Simulation summary

[r2SCAN+rVV10] Na2Mn3S4 (space group #8): computed least direct gap = 2.10 eV